First-principles data

| Compound | Symmetry | Theory | Result |
|---|---|---|---|
| Sr2MgAsP | Cmc21 | r2SCAN+rVV10 | 4s orbital population per As atom (occupied states) 1.8; occupied As 4s band center relative to the valence band maximum -9.53 eV; 4p orbital population per As atom (occupied states) 5.0; occupied As 4p band center relative to the valence band maximum -1.32 eV; 3p orbital population per P atom (occupied states) 5.0; occupied P 3p band center relative to the valence band maximum -1.28 eV |
| Rh2FeSi | Cmcm | r²SCAN | unscreened plasma frequency 4.42 eV; RMS Fermi velocity 4.71 ×10⁵ m/s; interconnect figure of merit ρλ 14.2 ×10⁻¹⁶ Ω m²; lowest free-carrier plasma energy 3.35 eV; max. plasma freq. 5.34 eV; product of resistivity and electron mean free path along the most favourable axis 7.98 ×10⁻¹⁶ Ω m² |
| MoNbTa₂ | F4̄3m, cubic | r²SCAN | Ta 5d PDOS at E_F (states/eV/Ta atom) 0.97; Nb 4d PDOS at E_F (states/eV/Nb atom) 0.81; Mo 4d PDOS at E_F (states/eV/Mo atom) 0.77 |
| InAu₂ | Cmc2₁, orthorhombic | r²SCAN | electronic density of states near the Fermi level (within about 0.2 eV) 0.280 states/eV per atom |
| Be₂₂CuBSe₂₄ | P4̄2m, tetragonal | HSE06 | atomic volume 17.1 A^3/atom |
| TiSc₂O₅ | Cmc2₁, orthorhombic | r2SCAN+U+rVV10 | net magnetic moment μ 0.00 μ_B/atom |
| (202̄5)-oriented Hf₃O surface | R3̄c, rhombohedral | PBEsol | E_surf 2.31 J/m^2 |
| Os₃PuB₂ | P6/mmm, hexagonal | r²SCAN | DOS at E_F 0.62 per eV per atom |